Calculated properties

Calculations on MgBeSn₂P₄ [I4̄] with r²SCAN yield a volume of the unit cell of 357.3 Å³ and a number of atoms in the cell of 16.

Calculations on HfTe₂ [P3̄m1] with PBE+D3(BJ) yield a volume of the unit cell (Z = 1) of 85.66 Å³ and a volume per atom of 28.55 Å³.